- Cd3HgSTe3 (P3m1): PET-MAD-S 1.6+D3(BJ) (machine-learned potential) lowest optical-branch frequency at the BZ center (negative for an imaginary mode) 17.46 1/cm, orientation-averaged phonon thermal conductivity at room temperature 1.327 W/(m K), phonon thermal conductivity κph in the plane normal to c at room temperature 1.421 W/(m K), c-axis lattice thermal conductivity at room temperature 1.139 W/(m K), average lattice thermal conductivity of the isotopically pure crystal at room temperature 1.335 W/(m K)
- La6Au5Ge (Immm): DFT (r2SCAN) theoretical band-gap energy 0.00 eV
- copper(111) on copper aluminum disulfide (101), coincidence cell 2: r2SCAN+rVV10 shortest interfacial contact distance 2.26 Å, interfacial dipole energy 0.306 eV
- C20H16Cd2N10O16 (P-1, #2): hybrid DFT (HSE06) theoretical band-gap energy 3.05 eV
- Ca3IrIn3Sn2 (P-62m, #189): DFT (r2SCAN) plasma frequency 3.50 eV, rms Fermi velocity ⟨v_F²⟩^(1/2) 4.22 ×10⁵ m/s, interconnect figure of merit ρλ 19.4 ×10⁻¹⁶ Ω m², minimum plasma energy ħω_p 3.47 eV, Drude plasma energy (maximum over directions) 3.51 eV, product of bulk resistivity and mean free path (ρ0λ) along the optimal axis 18.3 ×10⁻¹⁶ Ω m²
- Cu2GaAlSe4 (I-4): DFT (r2SCAN) Cu root mean square displacement (1D RMSD) at 298 K 0.127 Å, Ga root mean square displacement (1D RMSD) at 298 K 0.097 Å, Al root mean square displacement (1D RMSD) at 298 K 0.096 Å, Se root mean square displacement (1D RMSD) at 298 K 0.094 Å
- Ir4PtIn5 (P4/mmm, #123): DFT (r2SCAN) shear modulus G 66.1 GPa, Young's modulus 178 GPa, Poisson coefficient 0.34, volumetric mass density 15.1 g/cm3, B 191 GPa, universal anisotropy index (5G_V/GR + KV/KR − 6) 0.38
- K2NiF4-type Sr2SnO4 (I4/mmm, #139), O self-interstitial: r2SCAN with HSE06 band edges 300 K emission peak width (FWHM) for capture of a VBM hole by the -2 charge state 0.58 eV